We ran r2SCAN with HSE06 band edges on Eu on the Sr site in Al2 S4 Sr1 (space group Fddd) (site at 0.12 0.12 0.12, multiplicity 8, Wyckoff letter a) and found that its (+1/0) charge transition level above the VBM is 1.15 eV and its (+1/0) charge transition level below the CBM is 3.66 eV.
When K1 P3 Zn4 (space group R3̄m) is calculated with r2SCAN + SOC, the valence-band spin splitting is 0.00 meV, the spin-splitting coefficient α_VB is 0.00 eV Å, the spin-orbit-induced spin splitting in the conduction band is 0.00 meV and the SOC-induced spin-splitting parameter α (conduction band) is 0.00 eV Å.
When Fe3Ge (space group Fm-3m) is calculated with HSE06 (remark: doubtful: it includes the strain energy of another functional's geometry), the formation energy from the elements is 0.03 eV per atom.
We ran r2SCAN+rVV10 shifted to the HSE06 gap on Cl1 Ga1 Po1 (space group Pnnm) and found that its calculated E_onset − E_g is 0.04 eV, its E_onset (direct absorption, α = 10/μm) is 2.99 eV, its absorption coefficient at 589 nm from direct transitions is 0.00 per μm and its ideal solar cell efficiency for a 0.5 μm thick absorber with direct absorption only is 16.8 %.
When Mg1 Pd5 (space group Cmmm) is calculated with r2SCAN, the mean atomic volume is 15.1 Å³ per atom.
We ran r2SCAN on Au1 Sb1 Yb1 (space group P6₃mc) and found that its L* is 74, its a* (CIELAB colour) is -1, its CIELAB b* is -7 and its CIE 1976 a,b chroma is 7.
We ran r2SCAN+rVV10 on the CuAu(101)/PtSi(111) (MnP structure) interface and found that its work of interfacial separation per unit area is 2.24 J/m^2, its work of adhesion W_ad (at most 2γ_metal) is 2.24 J/m^2 and its vertical distance across the interface is 1.84 angstrom.
When Os1 P4 Si2 (space group Cm) is calculated with an optimally tuned hybrid (PBE-based, with a spin-orbit correction), the calculated E_g,dir − E_g,fund (OT hybrid functional) is 1.03 eV.